First-principles data

BaNi2Ga [R-3m] by r²SCAN → highest phonon energy 34 meV
Rb2Pu2ZrSe6 [C2/m] by r2SCAN+rVV10 → volume 32.4 Å³/atom
BiSbTe [Pnma], at 300 K by r2SCAN+rVV10 → lattice thermal conductivity within one 100 nm grain (a) 0.74 W/(m K), lattice thermal conductivity within one 100 nm grain (b) 1.7 W/(m K), lattice thermal conductivity within one 100 nm grain (c) 0.40 W/(m K)
ZnIn2 [I4/mcm] by r²SCAN (remark: metallic, and in good metals electrons carry most of the heat) → electronic thermal conductivity by Wiedemann Franz at 300 K 58 W/(m K), bulk over shear modulus 5.12, longitudinal sound speed 2.92 km/s, transverse sound speed 1.15 km/s, mean sound speed 1.30 km/s, Debye temperature 138 K, minimum lattice thermal conductivity 0.37 W/(m K)
Ag2NiCr2S6 [C2/m], (11-1) surface, ending in S over AgCr, from the bulk band edges by r²SCAN → surface ionization energy 6.26 eV
chalcopyrite AgAlTe2, hole transport by r2SCAN with spin–orbit coupling → Seebeck coefficient at 900 K (doping 1e+18 per cm³) 643 μV/K, Seebeck coefficient at 900 K (doping 1e+19 per cm³) 446 μV/K, Seebeck coefficient at 900 K (doping 1e+20 per cm³) 261 μV/K, Seebeck coefficient at 900 K (doping 1e+21 per cm³) 109 μV/K
Mn5Fe5Si6 [Amm2] by r2SCAN with spin–orbit coupling → magnetic anisotropy constant 0.090 MJ/m³, magnetic anisotropy energy 0.011 meV per magnetic atom, magnetic anisotropy field 0.15 T, magnetic hardness parameter 0.23, bound on the energy product 162 kJ/m³, spin magnetisation 1.49 T
Ni2RuIr2 [Immm] by r²SCAN → absorption of a small sphere in water (400 to 700 nm) 7.3 μm²/μm³, absorption of a small sphere in water (700 to 1350 nm) 1.9 μm²/μm³
Ba2YCr3O7 [Pmmm] by r²SCAN → Neel temperature 423 K, mean field temperature 609 K, Curie Weiss temperature -486 K, magnon bandwidth 113 meV, fastest magnon speed 31 km/s, slowest magnon speed 25 km/s
RbBa2TaO5 [Immm] by SevenNet-l3i5+D3(BJ) (machine-learned potential) → bulk modulus 83 GPa
Ba3SrBi2O9 [P-3m1], electrons by r2SCAN with spin–orbit coupling (remark: The undoped crystal's own electrons and holes change the coefficient by 10 μV/K or more up to 10¹⁹ per cm³ at 900 K, and the second set's often at heavier doping and lower temperature too. Those values hang on the gap, and on giving electrons and holes the same relaxation time. r2SCAN usually makes a gap too narrow) → Seebeck coefficient at 600 K (doping 1e+18 per cm³) -405 μV/K, Seebeck coefficient at 600 K (doping 1e+19 per cm³) -222 μV/K, Seebeck coefficient at 600 K (doping 1e+20 per cm³) -78 μV/K
SrV2O5 [Pmmn] by r2SCAN+DMFT at 600 K → magnetic ions' share of the states at the poorer edge of the gap by DMFT, taken as 0 if there is no gap or a wide band sets it 84 %